[DFT-r2SCAN] Ti3NiN [Cmcm] (remark: metallic, and in good metals electrons carry most of the heat): K/μ = 1.87, longitudinal sound velocity = 7.63 km/s, S-wave velocity VS = 4.26 km/s, mean sound speed = 4.74 km/s, Debye temp. = 606 K, minimum lattice thermal conductivity = 1.7 W/m-K
[DFT-r2SCAN] TiNi12Ge3 [P4/mmm]: absorptive part of the interband relative permittivity at 3 eV = 13, absorptive part of the interband relative permittivity at 5 eV = 8.8
[DFT-PBEsol] Ni31Si12 [P321]: density = 7.85 g/cm³, decomposition energy (negative if stable) = 10 meV per atom, DOS at the Fermi level = 0.60 per eV per atom; vs experimental value: density = 7.58 g/cm³ (γ, Ni31Si12 type)
[DFT-r2SCAN] LuAu2 [I4/mmm]: avg. Bader charge (Lu) = 1.77 e, avg. Bader charge (Au) = -0.89 e
[r2SCAN+rVV10] Ba3 In2 P4 [Pnnm]: phosphorus 3p band centre (filled states only, valence band top at zero) = -1.67 eV
[DFT-r2SCAN] Cu3Mo2O8(OH)2 [P-1], at 300 K: phonon frequency below which 50% of the heat is carried for a grain size of 100 nm = 59 1/cm, phonon frequency below which 90% of the heat is carried for a grain size of 100 nm = 211 1/cm
[DFT-r2SCAN] C3 Hf1 Nb2 [Immm]: real permittivity ε′ at 633 nm = -0.37, Im(ε) at 633 nm = 7.9
[DFT-r2SCAN] C1 Ce2 Cl1 N3 [Cmmm], for T = 300 K: a-axis phonon thermal conductivity κph = 2.1 W/m-K, κL,b = 2.3 W/m-K, c-axis phonon thermal conductivity kph = 5.0 W/m-K
[r2SCAN with HSE06 band edges] Ca1 O5 Ti2 [Pbam], oxygen-site vacancy, 4f site at (0, 0.5, 0.29), at the chemical potential limit giving the lowest defect formation energy (remark: further charges may be stable): E_form at the VBM (q = +2) = -6.30 eV
[DFT-r2SCAN] CsCl-type LaAg [Pm-3m]: E_f = -0.3 eV atom⁻¹
[DFT-r2SCAN] V8MoCr2 [C2/m], (001) surface: specific surface energy = 2.7 J m-2
[DFT-r2SCAN] Ga1 In1 N2 [I-42d]: average on-site force constant of In = 248 N/m, average on-site force constant of Ga = 276 N/m, average on-site force constant of N = 262 N/m
[r2SCAN+rVV10] Pt(110)/La2Zr2O7(110) (remark: this method failed a lab check: work of separation): work of separation per unit area = 1.29 J m-2
[DFT-r2SCAN] Ba3Ca2Si2N6 [C2/c]: highest polar longitudinal optical phonon frequency = 868 1/cm
[HSE06+SOC] As2 Be1 Ge1 [I-42d]: a-axis Seebeck coefficient αa (undoped, T = 600 K) = -34 uV/K, a-axis Seebeck coefficient αa (undoped, T = 900 K) = -3 uV/K, Seebeck tensor component Scc at 600 K without doping = 345 uV/K, Seebeck tensor component Scc at 900 K without doping = 242 uV/K
[r2SCAN+rVV10] (011)-oriented Br4 Os1 surface [Pbca], top layer Br (out of OsBr3), then Br (out of OsBr3), OsBr2 (out of OsBr3), Br, OsBr2 (out of OsBr3) and Br: m_loc of the uppermost Os sites = 1.11 μ_B
[DFT-r2SCAN] Cu3 O6 Rh1 [R3]: V/N = 10 Å^3/atom
[r2SCAN+rVV10] Ag1 Al1 I4 [P-42c]: magnetic moment per atom = 0.0 μB/atom
[r2SCAN+rVV10] CoGa(110)/LaCuO3(10-14): work of separation per unit area = 2.18 J m-2, shortest nearest-neighbor distance across the interface = 1.87 Å, Φ(CoGa) − Φ(LaCuO3) = -1.01 eV
[r2SCAN+rVV10] Br3 Rb1 Se1 [P1]: effective mass of electrons at an angle of 4° to the crystallographic b axis = 0.36 mₑ, me* at 16° from c = 2.5 mₑ, effective mass of electrons at an angle of 6° to the normal of the (100) plane = 9.8 mₑ
[DFT-r2SCAN] CaSc4O6 [C2/m], (010) surface: specific surface energy = 1.1 J m-2
[DFT-r2SCAN] Au1 Ni6 Zn5 [P2/m]: avg. Bader charge (Ni) = -0.12 e, avg. Bader charge (Au) = -0.65 e, avg. Bader charge (Zn) = 0.28 e
[r2SCAN+rVV10] La3 Sb2 Y1 [Ibam]: magnitude of the spin contribution to the lanthanum magnetic moment in the presence of SOC = 0.21 μ_B, total spin magnetization with SOC = 1.40 μB per formula unit
[DFT-r2SCAN] In3 Mg1 Sc4 [Pmma]: number of electrons in occupied 3d states per Sc atom = 1.9, mean energy of the filled scandium 3d states measured from the Fermi level = -1.27 eV, number of electrons in occupied 5s states per In atom = 1.2, mean energy of the filled indium 5s states measured from the Fermi level = -5.88 eV, number of electrons in occupied 5p states per In atom = 2.7, mean energy of the filled indium 5p states measured from the Fermi level = -2.34 eV
[DFT-HSE06] (041)-oriented Al2 As6 Sr5 surface [Pbam], top layer Al, then As, from the bulk band edges: surface electron affinity = 2.9 eV
[DFT-r2SCAN] PrMgPt [P-62m] (remark: metallic, and in good metals electrons carry most of the heat): K/μ = 3.26, longitudinal sound velocity = 3.62 km/s, S-wave velocity VS = 1.69 km/s, mean sound speed = 1.90 km/s, Debye temp. = 199 K, minimum lattice thermal conductivity = 0.48 W/m-K
[r2SCAN+rVV10] amorphous In61Si20Mg19 oxide (remark: a learned potential made the glass; this method failed its lab check; its conductivities tend to be low): thermal conductivity (Allen-Feldman, 600 K) = 0.801 W/m-K
[r2SCAN+rVV10] C28H24Cl2CuN16O8 [P-1]: saturation magnetisation μ_0M_s = 0.015 T
[DFT-HSE06] O6 Pd2 Zr1 [P-31m]: lattice parameter a = 5.060 Å, lattice constant c = 4.529 Å, density = 6.614 g/cm³, average nearest-neighbour interatomic distance = 1.989 Å
[DFT-r2SCAN] Mo7 Tc1 [P4/mmm]: shear modulus G = 124 GPa, Young modulus = 325 GPa
[r2SCAN+rVV10] TaSe2 [R-3m]: magnetic moment per atom = 0.0 μB/atom
[r2SCAN+rVV10] C6H6Br2Cl2CuN4 [C2/c]: dNN(N–H) = 1.02 Å, dNN(C–H) = 1.08 Å, dNN(C–N) = 1.32 Å, dNN(C–Cl) = 1.69 Å, dNN(Cu–N) = 1.94 Å, dNN(Cu–Br) = 2.41 Å